Simulation summary

monoclinic Mg<sub>2</sub>Sc (C2/m)
functional: r2SCAN
largest sphere-integrated spin magnetic moment: 0.40 μB

K6NaMg7H8F13 (Pmm2)
functional: r2SCAN
smallest principal value of the conduction-band effective mass tensor: 0.53 m₀
splitting between the lowest and next conduction bands at the conduction band minimum: 0.45 eV
smallest vertical gap to the next band up among states near the conduction band edge: 0.45 eV
magnitude of the exchange splitting of the conduction band edge: 0.00 eV
hole effective mass in the lightest direction: 0.86 m₀
vertical energy spacing from the valence band edge to the next band below: 1.81 eV

orthorhombic ordered Hg<sub>0.25</sub>Zn<sub>0.75</sub>Se (Pmn2<sub>1</sub>), selenium on the zinc site, 2a site, fractional coordinates 0, 0.83, 0.49, growth limit where the defect forms most readily
functional: r2SCAN+rVV10 with HSE06 band edges
formation energy at the VBM for charge state +2: 0.90 eV
formation energy at the VBM for charge state +1: 1.10 eV
formation energy at the VBM for charge state 0: 1.53 eV
formation energy at the VBM for charge state -1: 2.98 eV
formation energy at the VBM for charge state -2: 4.20 eV

orthorhombic C<sub>20</sub>H<sub>10</sub>N<sub>4</sub>O<sub>4</sub> (Cmce)
functional: r2SCAN
r²SCAN bandgap excluding SOC: 1.40 eV